Computed values

DFT-HSE06 gives a random alloy of As2S1.125Se1.875 [P21/c] a calculated band gap with SOC of 2.19 eV, a calculated Eg (direct) of 2.53 eV and a calculated Eg bowing factor of 0.35 eV.
DFT-HSE06 gives ordered GaP0.2As0.8 [I-4m2] ((001)-plane biaxial strain: -1.6%) a cell volume per atom of 22.0 Å³ per atom.
DFT-r2SCAN gives Rb2Zn3RuF12 [R-3m] a calculated Eg (direct) of 0.81 eV.
r2SCAN+SOC gives C14H8O4 [P2_1/c] a spin splitting ΔEVB of 0.00 meV, a k-linear spin-splitting coefficient of the valence band of 0.00 eV Å, a spin splitting of the conduction band of 0.00 meV and a linear spin-splitting coefficient of the conduction band of 0.00 eV Å.
r2SCAN+SOC predicts that electron carriers in ordered CaSe0.25S0.75 [P4/mmm] has a thermoelectric power (TEP) at 600 K with doping of 1e+18 per cubic centimetre of -591 uV/K, a thermoelectric power (TEP) at 600 K with doping of 1e+19 per cubic centimetre of -393 uV/K, a thermoelectric power (TEP) at 600 K with doping of 1e+20 per cubic centimetre of -204 uV/K and a thermoelectric power (TEP) at 600 K with doping of 1e+21 per cubic centimetre of -65 uV/K.
r2SCAN with HSE06's shift predicts that amorphous As34S34Se32 (remark: a learned potential made the glass) has a n(1550 nm) of 2.621.
r2SCAN+rVV10 predicts that cubic AlAs(100) with a tetragonal Zr3Te(100) overlayer, fit 2 has a smallest cross-interface atomic separation of 2.59 Å and an interface dipole potential step ΔV of -2.66 eV.
DFT-r2SCAN gives Ruddlesden–Popper TiPrNaO4 a specific heat capacity at constant volume cV (T = 298 K) of 0.507 J/g·K.
DFT-r2SCAN predicts that Pt4MgSc3 [P4/mmm] has a Re(ε) at 633 nm of -8.7 and a dielectric loss factor ε″ at 633 nm wavelength of 5.7.
DFT-HSE06 predicts that the (100) surface of AgInAl4Te8 [C2] (ending in Te (out of AlTe2) over AlTe (out of AlTe2) and Te, from the bulk band edges) has a surface ionisation energy of 5.77 eV.
DFT-r2SCAN predicts that CaLaO4B [Pnma] has an electronic part of the relative permittivity (εel) of 3.19, an ionic dielectric constant ε_ion of 8.93, a n of 1.79, a double refraction of 0.027, a reflectance in the transparent region below the gap of 0.080 and an electronic polarizability of 10.2 Å³ per formula unit.
r2SCAN+rVV10 predicts that SnInCa4P2 [Amm2] has a DOS-weighted average of E − EF over occupied Sn 5p states of -1.58 eV, a per-atom electron population of the occupied P(3p) states of 4.9 and a DOS-weighted average of E − EF over occupied P 3p states of -1.47 eV.
DFT-HSE06 gives Al2BeTe4 [I-4] a calculated Eg (direct) of 2.53 eV.
r2SCAN+rVV10 predicts that AcTeCl [Pnma] has a cell volume per atom of 30.7 Å³ per atom.
r2SCAN+rVV10 gives C14H12ClNO [Pc] an electron effective mass along a direction 6° from [101] of 6.8 m_0, an effective electron mass in the b direction of 9.1 m_0 and an effective mass of electrons at an angle of 24° to the crystallographic c axis of 20 m_0.
r2SCAN+SOC gives electrons in SrY2O4 [Fd-3m] a thermoelectric power (TEP) at 600 K with doping of 1e+18 per cubic centimetre of -488 uV/K, a thermoelectric power (TEP) at 600 K with doping of 1e+19 per cubic centimetre of -293 uV/K, a thermoelectric power (TEP) at 600 K with doping of 1e+20 per cubic centimetre of -125 uV/K and a thermoelectric power (TEP) at 600 K with doping of 1e+21 per cubic centimetre of -67 uV/K.